DFT results

Calculations on tetragonal GdNi2P2 (I4/mmm) with PBEsol yield a plasma energy ħω_p per spin of 2.6 eV, a density of states at the Fermi level per spin of 0.17 per eV per atom, a λ_ep in each spin channel of 0.23 and a λ_tr (each spin) of 0.26.
With PBEsol with spin–orbit coupling, we obtain for cubic Sc4Ir7Si6 (Im-3m) an unscreened plasma frequency of 2.5 eV, an rms Fermi velocity of 0.28 ×10⁶ m/s, an electron–phonon coupling-weighted log-average phonon energy ħω_log of 20 meV, a root-mean-square phonon energy ħω_2 weighted by electron–phonon coupling of 25 meV, a λ⟨ω²⟩ of 210 meV² and a phonon energy ħω where cumulative λ(ω) reaches λ/2 of 18 meV.
Calculations on tetragonal Rh2CoSn (I4/mmm) with PBEsol yield a spin-resolved plasma frequency (majority channel) of 4.4 eV, a majority-spin density of states at the Fermi level of 0.22 per eV per atom, a λ_ep for majority-spin carriers of 0.19, a transport EPC parameter in the majority spin channel of 0.20, a ħω_p (minority spin) of 2.4 eV and a minority-spin density of states at the Fermi level of 0.79 per eV per atom.
With r2SCAN, we obtain for CrB-type SrGe an unscreened plasma frequency of 2.6 eV, an rms Fermi velocity of 0.54 ×10⁶ m/s, a N(E_F) for both spins of 0.25 per eV per atom, an electron-phonon interaction constant λ_el-ph of 0.21, an electron-phonon coupling parameter for transport of 0.21 and an energy below which phonons contribute 50% of the transport coupling constant λ_tr of 15 meV.
Calculations on hexagonal WNiP2 (P6_3/mmc) with PBEsol with spin–orbit coupling yield an unscreened plasma frequency of 3.5 eV, an rms Fermi velocity of 0.50 ×10⁶ m/s, an electron–phonon coupling-weighted log-average phonon energy ħω_log of 18 meV, a root-mean-square phonon energy ħω_2 weighted by electron–phonon coupling of 24 meV, a λ⟨ω²⟩ of 180 meV² and a phonon energy ħω where cumulative λ(ω) reaches λ/2 of 14 meV.
With r2SCAN, we obtain for trigonal YAl2Ge2 (P-3m1) an unscreened plasma frequency of 4.8 eV, an rms Fermi velocity of 0.79 ×10⁶ m/s, an electron–phonon coupling-weighted log-average phonon energy ħω_log of 16 meV, a root-mean-square phonon energy ħω_2 weighted by electron–phonon coupling of 21 meV, a λ⟨ω²⟩ of 150 meV² and a phonon energy ħω where cumulative λ(ω) reaches λ/2 of 16 meV.
Calculations on Ho2AlSi2 (Immm) with r2SCAN yield a ħω_p,a of 3.7 eV, a b-axis plasma energy of 5.0 eV and a ħω_p,c of 3.2 eV.
Calculations on Mo3B2 (P4/mbm) with r2SCAN yield a ħω_p,a of 6.1 eV and a ħω_p,c of 5.1 eV.
Calculations on orthorhombic CaRhIn4 (Pmma) with r2SCAN yield an unscreened plasma frequency of 3.7 eV, an rms Fermi velocity of 0.78 ×10⁶ m/s, a N(E_F) for both spins of 0.20 per eV per atom, an electron-phonon interaction constant λ_el-ph of 0.21, an electron-phonon coupling parameter for transport of 0.21 and an energy below which phonons contribute 50% of the transport coupling constant λ_tr of 11 meV.
With r2SCAN, we obtain for orthorhombic RhGe (Pnma) a ħω_p,a of 2.5 eV, a b-axis plasma energy of 5.8 eV and a ħω_p,c of 3.5 eV.
Calculations on tetragonal Ti4WIr3 (I4/mmm) with PBEsol with spin–orbit coupling yield an unscreened plasma frequency of 3.5 eV, an rms Fermi velocity of 0.34 ×10⁶ m/s, a N(E_F) for both spins of 0.59 per eV per atom, an electron-phonon interaction constant λ_el-ph of 0.45, an electron-phonon coupling parameter for transport of 0.48 and an energy below which phonons contribute 50% of the transport coupling constant λ_tr of 13 meV.
Calculations on DyCd2 (P6/mmm) with r2SCAN yield a ħω_p,a of 4.7 eV and a ħω_p,c of 6.6 eV.